{"compound": "ZnCo₂HfO₆", "space_group": "P2₁, no. 4", "method": "r2SCAN+U", "calculated minimum direct energy gap [eV]": 2.54}
{"compound": "MgZn2Te3", "space_group": "Cc", "method": "DFT-HSE06", "calculated minimum direct energy gap [eV]": 2.59, "calculated band-gap energy (incl. SOC) [eV]": 2.29, "calculated direct band gap with SOC [eV]": 2.29}
{"compound": "CaB₄O₆F₂", "space_group": "P-1, no. 2", "method": "DFT-HSE06", "calculated minimum direct energy gap [eV]": 7.80, "calculated band-gap energy (incl. SOC) [eV]": 7.73}
{"compound": "GdYFe₂O₆", "space_group": "Pmc2₁, no. 26", "method": "DFT-HSE06", "calculated minimum direct energy gap [eV]": 3.65}
{"compound": "SbTeBr", "space_group": "P3m1, no. 156", "method": "DFT-HSE06", "calculated minimum direct energy gap [eV]": 1.26}
{"compound": "Sn(SO4)2", "space_group": "C2/m", "method": "DFT-HSE06", "calculated minimum direct energy gap [eV]": 4.95, "calculated band-gap energy (incl. SOC) [eV]": 4.95, "calculated direct band gap with SOC [eV]": 4.95}
{"compound": "Cr₉Si₂O₁₅(CH₃)₂(BO₃)", "space_group": "P-1, no. 2", "method": "r2SCAN+U+rVV10", "calculated minimum direct energy gap [eV]": 2.97}
{"compound": "Sr₃(BO₃)₂", "space_group": "R-3c, no. 167", "method": "DFT-HSE06", "calculated minimum direct energy gap [eV]": 6.32, "calculated band-gap energy (incl. SOC) [eV]": 6.29}
{"compound": "Zn₃TeSe₂", "space_group": "Cc, no. 9", "method": "GW (G₀W₀@r2SCAN)", "calculated minimum direct energy gap [eV]": 2.55, "quasi-particle pole strength at the valence band top": 0.78, "quasiparticle weight at the conduction band minimum": 0.80, "calculated band-gap energy (incl. SOC) [eV]": 2.39, "calculated direct band gap with SOC [eV]": 2.39}
{"compound": "Al₄As₃P", "space_group": "P-43m, no. 215", "method": "DFT-HSE06", "calculated minimum direct energy gap [eV]": 2.00}
{"compound": "CdIrAsO6", "space_group": "P-31c", "method": "DFT-HSE06", "calculated minimum direct energy gap [eV]": 1.17}
{"compound": "LaPdIrO₆", "space_group": "P-31c, no. 163", "method": "DFT-HSE06", "calculated minimum direct energy gap [eV]": 1.58}